Q: What does r2SCAN meta-GGA give for BaGaH5 (P21)?
A: The effective LO phonon energy ħω_LO is 75 meV.

Q: What does r2SCAN meta-GGA give for BaNd2ZnS5 (I4/mcm)?
A: The effective LO phonon energy ħω_LO is 32 meV.

Q: What does r2SCAN meta-GGA give for Ca2PbO4 (Pbam)?
A: The effective LO phonon energy ħω_LO is 61 meV.

Q: What does r2SCAN meta-GGA give for ordered Ge0.5Si0.5 (Pmma)?
A: The effective LO phonon energy ħω_LO is 17 meV.

Task: estimate the r2SCAN meta-GGA result for TiMnPtAl (F-43m).
Answer: effective LO phonon energy ħω_LO 43 meV

Task: estimate the r2SCAN+rVV10 and r2SCAN result for Tl3AsS3 (R3m).
Answer: effective LO phonon energy ħω_LO 19 meV

Task: estimate the r2SCAN meta-GGA result for Nb2RuPdSn2 (I-42d).
Answer: effective LO phonon energy ħω_LO 31 meV

Q: What does r2SCAN+rVV10 and r2SCAN give for PdSiSe3 (C2/m)?
A: The effective LO phonon energy ħω_LO is 42 meV.